Crystal, Space group, Functional, Volume of the conventional unit cell (20 atoms) [Å³]
CoPt7Ge2, No. 8, r2SCAN+rVV10, 313.4